{"formula": "CeRhIn", "sg": "P-62m", "xc": "r2SCAN", "convex hull distance ΔE_hull [meV per atom]": 34, "E_coh per atom [eV per atom]": 4.72, "total DOS at the Fermi energy [per eV per atom]": 1.54, "bare electronic specific heat coefficient γ [mJ/(mol K²)]": 10.92, "density [g/cc]": 8.88}
{"formula": "TiNb2Rh3", "sg": "Cmmm", "xc": "r2SCAN", "convex hull distance ΔE_hull [meV per atom]": 49, "E_coh per atom [eV per atom]": 6.20, "total DOS at the Fermi energy [per eV per atom]": 0.73, "bare electronic specific heat coefficient γ [mJ/(mol K²)]": 10.38, "density [g/cc]": 9.75}
{"formula": "Mn4As3P", "sg": "Pmm2", "xc": "r2SCAN", "convex hull distance ΔE_hull [meV per atom]": 17, "E_coh per atom [eV per atom]": 3.57, "total DOS at the Fermi energy [per eV per atom]": 0.41, "bare electronic specific heat coefficient γ [mJ/(mol K²)]": 7.76, "density [g/cc]": 5.90}
{"formula": "BaRh4Si4", "sg": "I4/m", "xc": "r2SCAN", "convex hull distance ΔE_hull [meV per atom]": 50, "E_coh per atom [eV per atom]": 5.58, "total DOS at the Fermi energy [per eV per atom]": 0.36, "bare electronic specific heat coefficient γ [mJ/(mol K²)]": 7.74, "density [g/cc]": 7.00}
{"formula": "MgRu2Sn2", "sg": "P4/mbm", "xc": "r2SCAN", "convex hull distance ΔE_hull [meV per atom]": 52, "E_coh per atom [eV per atom]": 4.30, "total DOS at the Fermi energy [per eV per atom]": 0.36, "bare electronic specific heat coefficient γ [mJ/(mol K²)]": 4.25, "density [g/cc]": 8.65, "formation energy with SOC [eV per atom]": -0.133}
{"formula": "CaLaCuFeO6", "sg": "Pc", "xc": "r²SCAN+U", "convex hull distance ΔE_hull [meV per atom]": 47, "total DOS at the Fermi energy [per eV per atom]": 0.15, "bare electronic specific heat coefficient γ [mJ/(mol K²)]": 3.5, "density [g/cc]": 5.83}
{"formula": "ScPtCu", "sg": "Cmcm", "xc": "r2SCAN", "convex hull distance ΔE_hull [meV per atom]": 66, "E_coh per atom [eV per atom]": 5.35, "total DOS at the Fermi energy [per eV per atom]": 0.43, "bare electronic specific heat coefficient γ [mJ/(mol K²)]": 3.03, "density [g/cc]": 10.85, "formation energy with SOC [eV per atom]": -0.800}
{"formula": "La6Zn5Si", "sg": "Cmmm", "xc": "r2SCAN", "convex hull distance ΔE_hull [meV per atom]": 30, "E_coh per atom [eV per atom]": 3.36, "total DOS at the Fermi energy [per eV per atom]": 0.83, "bare electronic specific heat coefficient γ [mJ/(mol K²)]": 23.4, "density [g/cc]": 6.25}